DFT results

MoO (space group I4/mmm, No. 139) / r²SCAN / calculated least direct gap: 1.30 eV
CsYCdSe3 (space group Cmcm), Li on Cd's site / r²SCAN+rVV10 with HSE06 band edges (remark: further charges may be stable) / unpaired electrons (charge 0): 1 / unpaired electrons (charge -1): 0.00
Ba3(BO3)P (space group P63/mmc, No. 194), N substituting for O / r²SCAN with HSE06 band edges (remark: further charges may be stable) / zero phonon line (electron capture at charge 0): 1.66 eV / relaxation energy (electron capture at charge 0): 0.65 eV / mean phonon energy (electron capture at charge 0): 64 meV / lower bound on the Huang Rhys factor (electron capture at charge 0): 10.2 / emission peak if radiative (electron capture at charge 0): 1.01 eV
CuSi2P3 (space group Cc, No. 9) / HSE06+SOC / undoped Seebeck coefficient (best conducting, 600 K): -82 μV/K / undoped Seebeck coefficient (best conducting, 900 K): -47 μV/K / undoped Seebeck coefficient (second, 600 K): -819 μV/K / undoped Seebeck coefficient (second, 900 K): -12 μV/K / undoped Seebeck coefficient (third, 600 K): 253 μV/K / undoped Seebeck coefficient (third, 900 K): -554 μV/K